Simulation summary

monoclinic MoDyO4Cl (space group C2/m), O vacancy, 4i site, fractional coordinates 0.46, 0, 0.2, growth regime where this defect forms most readily; r2SCAN with HSE06 band edges (remark: further charges may be stable); defect formation energy of the +2 charge state for EF at the valence band edge: -2.68 eV; defect formation energy of the +1 charge state for EF at the valence band edge: -0.28 eV; defect formation energy of the 0 charge state for EF at the valence band edge: 2.88 eV
orthorhombic AlMgYSe4 (space group Imma), Mg-site Li, in the growth environment that most promotes this defect; r2SCAN+rVV10 with HSE06 band edges (remark: further charges may be stable); defect formation energy of the 0 charge state for EF at the valence band edge: 1.15 eV; defect formation energy of the -1 charge state for EF at the valence band edge: 1.56 eV
RuMo2Se4 (space group P-1), Mo vacancy, site 2i at 0.26 0.46 0.59, in the growth that favours it most; r2SCAN with HSE06 band edges (remark: further charges may be stable); defect formation energy of the -1 charge state for EF at the valence band edge: 2.98 eV; defect formation energy of the -2 charge state for EF at the valence band edge: 3.53 eV; defect formation energy of the -3 charge state for EF at the valence band edge: 4.78 eV
SrY2S4 (space group Pnma), N on S's site, site 4c at 0.48 0.25 0.28, in the growth that favours it most; r2SCAN with HSE06 band edges; defect formation energy of the +3 charge state for EF at the valence band edge: 0.89 eV; defect formation energy of the +2 charge state for EF at the valence band edge: 1.14 eV; defect formation energy of the -1 charge state for EF at the valence band edge: 2.93 eV
monoclinic Al7InN8 (space group Cm), N vacancy, 4b site (0.03, 0.27, 0.19), in equilibrium with the compound's decomposition products; r2SCAN with HSE06 band edges (remark: further charges may be stable); defect formation energy of the +3 charge state for EF at the valence band edge: -0.12 eV; defect formation energy of the +2 charge state for EF at the valence band edge: 0.07 eV; defect formation energy of the +1 charge state for EF at the valence band edge: 0.59 eV; defect formation energy of the 0 charge state for EF at the valence band edge: 4.38 eV; defect formation energy of the -1 charge state for EF at the valence band edge: 8.84 eV; defect formation energy of the -2 charge state for EF at the valence band edge: 13.69 eV
Si2ON2 (space group Cmc21), Co on Si's site, in the growth that favours it most; r2SCAN with HSE06 band edges; defect formation energy of the +2 charge state for EF at the valence band edge: 4.84 eV; defect formation energy of the +1 charge state for EF at the valence band edge: 3.97 eV; defect formation energy of the 0 charge state for EF at the valence band edge: 4.68 eV; defect formation energy of the -1 charge state for EF at the valence band edge: 6.64 eV; defect formation energy of the -2 charge state for EF at the valence band edge: 10.54 eV; defect formation energy of the -3 charge state for EF at the valence band edge: 17.46 eV
MgInAlTe4 (space group I-4), Al vacancy, in the growth that favours it most; r2SCAN+rVV10 with HSE06 band edges; defect formation energy of the -3 charge state for EF at the valence band edge: 6.10 eV
orthorhombic Zr2WO12P2, Zr interstitial, in the growth environment that most promotes this defect; r2SCAN with HSE06 band edges (remark: further charges may be stable); defect formation energy of the +4 charge state for EF at the valence band edge: -8.14 eV; defect formation energy of the +3 charge state for EF at the valence band edge: -4.91 eV
monoclinic KSb (space group P21/c), Sb-site C, 4e site at (0.32, 0.6, 0.29), most favorable growth conditions for the defect; r2SCAN+rVV10 with HSE06 band edges; defect formation energy of the +1 charge state for EF at the valence band edge: 3.43 eV; defect formation energy of the 0 charge state for EF at the valence band edge: 3.70 eV; defect formation energy of the -1 charge state for EF at the valence band edge: 4.68 eV
triclinic SbPS4 (space group P-1), antisite S on the Sb sublattice, 2i site, fractional coordinates 0.14, 0.98, 0.34, growth regime where this defect forms most readily; r2SCAN+rVV10 with HSE06 band edges; defect formation energy of the +1 charge state for EF at the valence band edge: 0.30 eV; defect formation energy of the 0 charge state for EF at the valence band edge: 1.11 eV; defect formation energy of the -1 charge state for EF at the valence band edge: 1.94 eV
monoclinic SnCdCu2TeSe3 (space group Cm), Te-site N, in the growth environment that most promotes this defect; r2SCAN+rVV10 with HSE06 band edges; defect formation energy of the 0 charge state for EF at the valence band edge: 3.16 eV; defect formation energy of the -1 charge state for EF at the valence band edge: 3.20 eV
Mg2Mo3O8 (space group P63mc), interstitial Mg, in the growth that favours it most; r2SCAN with HSE06 band edges (remark: further charges may be stable); defect formation energy of the +2 charge state for EF at the valence band edge: -2.30 eV
benitoite-type MgKP3O9, O-site Cl, crystallographic site 12l, frac. coords. 0.07 0.41 0.12, growth regime where the defect forms most easily; r2SCAN with HSE06 band edges; defect formation energy of the +1 charge state for EF at the valence band edge: -1.65 eV; defect formation energy of the 0 charge state for EF at the valence band edge: 2.83 eV; defect formation energy of the -1 charge state for EF at the valence band edge: 6.52 eV
tetragonal AlZn2CuSe4 (space group I-42m), Al-site Si, in the growth environment that most promotes this defect; r2SCAN with HSE06 band edges (remark: further charges may be stable); defect formation energy of the +1 charge state for EF at the valence band edge: -0.44 eV; defect formation energy of the 0 charge state for EF at the valence band edge: 1.62 eV; defect formation energy of the -1 charge state for EF at the valence band edge: 3.63 eV
Ca4As3 (space group Pbam), P on As's site, site 8i at 0.16 0.18 0.23, in the growth that favours it most; r2SCAN+rVV10 with HSE06 band edges (remark: further charges may be stable); defect formation energy of the +2 charge state for EF at the valence band edge: -0.32 eV; defect formation energy of the 0 charge state for EF at the valence band edge: -0.02 eV
tetragonal SiO2 (space group I-42d), Si-site Al, in the growth environment that most promotes this defect; r2SCAN with HSE06 band edges (remark: further charges may be stable); defect formation energy of the 0 charge state for EF at the valence band edge: 1.66 eV; defect formation energy of the -1 charge state for EF at the valence band edge: 4.65 eV